Computed values

r2SCAN+rVV10 gives ZrRu (110) (Pm-3m) on a Fe (110) (Im-3m) substrate a work of separation (WoS) of 4.36 J m-2, a minimum atom–atom distance between film and substrate of 2.56 angstrom and a work function difference (ZrRu minus Fe) of -0.76 eV.

r2SCAN meta-GGA gives Al₄Pt₃MnY₂ (P-4m2) (remark: metallic, and in good metals electrons carry most of the heat) a ratio of bulk to shear moduli (K/G) of 3.30, a compressional wave velocity of 4.51 km/s, a transverse elastic wave velocity vt of 2.10 km/s, an average acoustic velocity of 2.36 km/s, a ΘD of 266 K and a κL,min of 0.70 W m-1 K-1.

r2SCAN+U predicts that angelellite (Fe₄O₁₁As₂) (calculated at 300 K) has a κ_lat (a axis) of 6.8 W m-1 K-1, a lattice thermal conductivity κl in the b direction of 7.0 W m-1 K-1 and a κL,c of 5.3 W m-1 K-1.

r2SCAN+U gives Co6OF11 (C2) a distance between the nearest cobalt and oxygen atoms of 1.74 angstrom and a distance between the nearest cobalt and fluorine atoms of 1.99 angstrom.

HSE06+D3(BJ) predicts that SnF₂Cl₂ (P2/c) (external pressure of 4.5 GPa) has a lowest Γ-point phonon frequency excluding acoustic modes (imaginary reported as negative) of 73.12 1/cm.

r2SCAN+rVV10 gives Bi₃LaO₆ (I-42m) a net spin moment of 0.00 μ_B/atom.

r2SCAN meta-GGA predicts that Zr₂ON₂ (I4/mmm) has an E above hull of 53 meV atom⁻¹, an E_coh of 7.11 eV/atom and a crystallographic density Dx of 4.23 g/cm3.

r2SCAN+rVV10 gives C₁₄H₁₄MnN₂O₅S₂ (C2/c) an electron effective mass along an axis tilted 18 degrees from [101] of 1.6 m_0, an electron effective mass me* along the b direction of 3.1 m_0 and an electron effective mass along an axis tilted 17 degrees from [10−1] of 4.1 m_0.

HSE06 hybrid DFT predicts that Cu₂AgCsS₂ (C2/m) has a calculated direct band gap of 3.01 eV and a calculated Eg^SOC of 2.64 eV.

r2SCAN meta-GGA predicts that La₂O₅Se (Pc) has a second-order elastic constant C46 of -8.7 GPa.

r2SCAN meta-GGA gives Co₀.₇₉Hf₀.₁₆Ta₀.₀₅ amorphous alloy (remark: a learned potential made the glass) a harmonic vibrational heat capacity per unit mass at 100 K of 0.182 J g⁻¹ K⁻¹, a harmonic vibrational heat capacity per unit mass at 150 K of 0.232 J g⁻¹ K⁻¹, a harmonic vibrational heat capacity per unit mass at 200 K of 0.257 J g⁻¹ K⁻¹, a harmonic vibrational heat capacity per unit mass at 250 K of 0.270 J g⁻¹ K⁻¹, a harmonic vibrational heat capacity per unit mass at 300 K of 0.277 J g⁻¹ K⁻¹ and a harmonic vibrational heat capacity per unit mass at 400 K of 0.285 J g⁻¹ K⁻¹.

r2SCAN+rVV10 gives PdBa₆Se₅ (C2/m) (remark: without LO-TO splitting) a top zone-centre optical mode of 133 1/cm.

HSE06 hybrid DFT predicts that CuLaBaS₃ (Pnma) has an optical permittivity ε_opt of 6.07, a refractive index n of 2.46, a birefringence of 0.045, a normal-incidence reflectance below the band gap of 0.179 and an electronic polarisability of 21.4 Å³ per formula unit.

r2SCAN+rVV10 predicts that PuPaSe₄ (P4/mmm) has a per-atom electron population of the occupied Pa(6d) states of 2.6, a per-atom electron population of the occupied Pa(5f) states of 1.7, a centroid of the occupied Pa 5f PDOS (EF = 0) of -2.14 eV, a per-atom electron population of the occupied Pu(6d) states of 2.0, a per-atom electron population of the occupied Pu(5f) states of 5.4 and a centroid of the occupied Pu 5f PDOS (EF = 0) of -1.06 eV.

r2SCAN meta-GGA gives PtIn4 (I4/mmm) an unscreened Drude plasma energy of 6.80 eV, a smallest eigenvalue of the unscreened plasma frequency tensor of 6.75 eV, a lowest plasmon energy of 12.01 eV, a negative of the ratio of the real to the imaginary part of the permittivity at 633 nm of 0.49, a solar absorptance at zero transmittance of 27 % and a T_lum (film thickness 10 nm) of 20 %.

PBEsol+DMFT predicts that FeRe₄Si₃ (I4/mcm) has a largest persistent d-electron local moment in the paramagnet of 0.893 μB, a highest instantaneous on-site magnetic moment of the d electrons of 1.952 μB and a quasiparticle mass enhancement factor m*/mb of 1.728.